DFT results

formula, case, functional, remark, lowest charge at which the defect is stable [e]
monoclinic ZrO2, Zr-site Ca paired with Zr-site Sr, hybrid DFT (HSE06), shallow levels aren't counted, -4